Simulation summary

## K2Li4LaAcAs4 (C2/m)
HSE06 hybrid DFT results
formation energy referenced to the P-3m1 phases of KLi2AcAs2 and KLi2LaAs2: 3.018 meV/atom